Simulation summary

Crystal & Symmetry & Case & Method & ΔE_ads of H* (DFT, BEEF-vdW) [eV] & E_ads of CO (BEEF-vdW) [eV] & BEEF-vdW adsorption energy difference E_ads(H) − E_ads(CO) [eV] \\
\hline
WAs2 & C2/m & (20-1) surface, slab: large & BEEF-vdW, on RPBE's structures & -0.07 & -0.95 & 0.88 \\